## Sr8AsP5 in No. 82
r2SCAN+rVV10 results
incompressibility: 44 GPa

## Rb3Br2Cl in No. 63
PBEsol results
incompressibility: 14 GPa

## inverse spinel NiAl2O4 in No. 74
r2SCAN+U results
incompressibility: 226 GPa

## Ba2RhGe in No. 160
r2SCAN results
incompressibility: 19 GPa

## C18H20CoN4O6 in No. 2
r2SCAN+rVV10 results
incompressibility: 24 GPa

## Ge31Si in No. 115
r2SCAN results
incompressibility: 72 GPa

## TaPdPt2 in No. 59
r2SCAN results
incompressibility: 267 GPa

## Pr5Sn3 in No. 193
r2SCAN results
incompressibility: 53 GPa